Calculations on the gold ruthenium sulfide Au2RuS8 (P-1, no. 2) with optB86b-vdW yield a unit cell volume of 203.9 Å³ and a number of atoms in the cell of 11.

Calculations on D022 NbGa3 with DFT (PBEsol) yield a unit cell volume of 123.4 Å³ and a number of atoms in the cell of 8.

Calculations on Be5Si2N6 (P21212) with HSE06 hybrid DFT yield a cell volume of 393.6 Å³ and a number of atoms in the cell of 52.

With r2SCAN+D3, we obtain for (HF)3(NF3) (P1) a unit cell volume of 124.6 Å³ and a number of formula units Z of 1.